Simulation summary

Sc6Zn6SnGe2 (C2/m) / PBEsol / volume of the conventional unit cell (Z = 2): 528.0 Å³